Simulation summary

* rhombohedral Ag2TaNbS4 (space group R3m, no. 160): r²SCAN density 6.89 g/cm³, cohesive energy 4.89 eV/atom, states at Fermi level 0.09 per eV per atom
* orthorhombic Ba3SnS (space group Pnma, no. 62), temperature: 300: Boltzmann equation in PET-MAD, on a structure that the potential relaxed and DFT didn't mean lattice thermal conductivity at 300 K by the Boltzmann equation in a learned potential 0.56 W/(m K), lattice thermal conductivity in its best direction at 300 K by the Boltzmann equation in a learned potential 0.58 W/(m K), lattice thermal conductivity in its worst direction at 300 K by the Boltzmann equation in a learned potential 0.54 W/(m K), ratio of the best direction's lattice thermal conductivity to the worst's at 300 K by the Boltzmann equation in a learned potential 1.09, mean lattice thermal conductivity with one isotope of each element at 300 K by the Boltzmann equation in a learned potential 0.56 W/(m K), mean width of the phonons, as a share of their frequency, at 300 K by the Boltzmann equation in a learned potential 3.1 %
* hexagonal SrAlPO (space group P6_3mc, no. 186): r²SCAN net moment 0.00 μB per atom
* wurtzite SiC, (11-20)-plane biaxial strain: +2%, cell clamped out of plane: GFN1-xTB (tight binding) energy relative to the unstrained cell 13.87 meV/atom, mean in-plane stress, positive in tension 9.425 GPa
* hexagonal Li2Fe3Ni9Si4P3 (space group P-6, no. 174), double counting: fixed, kelvin: 300: PBEsol+DMFT at 300 K with a fixed double counting magnetic ions' share of the states at the poorer edge of the gap by DMFT, taken as 0 if there is no gap or a wide band sets it 0.0 %
* tetragonal K2InAlS4 (space group I-4, no. 82): r2SCAN, averaged at 300 K mean hole mass 1.63 mₑ
* Hf4Se3S5 (space group Cm), sheet, 1 layer: PBE+D3(BJ) cleavage energy 0.41 J/m²
* CoAlF6 (space group P-1): r2SCAN+U density 3.71 g/cm³, energy above competing phases 21 meV/atom